Compound	Symmetry	Functional	Result
ordered In0.25Al0.25Ga0.5Sb0.25As0.75	Pmm2	HSE06	cell volume (8 atoms) 205.1 Å³
YMgCu10	R3m	r²SCAN	conventional cell volume (hexagonal axes, 36 atoms) 490.3 Å³
VS3	P21/m	r²SCAN+D4	unit cell volume (8 atoms) 143.3 Å³; volume per atom 17.91 Å³
Ge5Si	I-4m2	r²SCAN	unit cell volume (Z = 2) 267.8 Å³
Pb4Ge3Sn	R3m	r²SCAN+SOC	cell volume V (hexagonal axes, 24 atoms) 801.8 Å³
alpha-zirconium	P63/mmc	PBEsol	unit cell volume (2 atoms) 44.76 Å³
RbK4CuO2S	P4/mmm	vdW-DF-cx	volume of the unit cell 243.8 Å³; number of atoms in the cell 9
ordered PbS0.5Te0.5	R3m	PBEsol	unit cell volume (hexagonal axes) 1407 Å³; number of atoms in the cell 48; volume per atom 29.31 Å³
UC10O2N2H10Cl4	P-1	r²SCAN+rVV10	volume of the conventional unit cell (Z = 1) 364.0 Å³; volume per atom 12.55 Å³
Fe5Co7Si4	P-43m	r²SCAN	volume of the conventional unit cell (Z = 1) 174.6 Å³
TaAsCl	R3m	rev-vdW-DF2	unit cell volume (hexagonal axes, Z = 3) 179.3 Å³
KAuS5	Ibam	r²SCAN	volume of the unit cell (56 atoms) 1435 Å³; volume per atom 25.62 Å³